GGA-PBEsol run on In2RhLi (Fm-3m, No. 225) finished: cell volume = 265.1 Å³, number of atoms in the cell = 16, volume per atom = 16.57 Å³